DFT results

With DFT (r2SCAN), we obtain for CaAu$_{11}$Ga (#12) a unit cell volume (Z = 2) of 490.4 Å³ and a volume per atom of 18.86 Å³.
Calculations on M'-HoTaO$_{4}$ with r2SCAN+rVV10 yield a volume of the conventional unit cell of 144.1 Å³ and a number of atoms in the cell of 12.
Calculations on FePtNi$_{2}$ (#164) with PET-OMat-S (machine-learned potential) yield a unit cell volume of 50.15 Å³ and a number of formula units Z of 1.
With DFT (r2SCAN), we obtain for RbInS$_{2}$ (#15) a volume of the conventional unit cell (64 atoms) of 1940 Å³ and a volume per atom of 30.31 Å³.